Computed values

HSE06 run on α-quartz SiO₂ [#154], complex formed by Ga at the Si position and interstitial H finished: metastable transition level ε(0/-1) measured from the VBM = 7.31 eV, metastable transition level ε(0/-1) measured down from the CBM = 0.48 eV, metastable transition level ε(-1/-2) measured from the VBM = 5.77 eV, metastable transition level ε(-1/-2) measured down from the CBM = 2.01 eV